HfMoC (P3m1) was studied in PBE, where its theoretical E_gap equals 0.00 eV.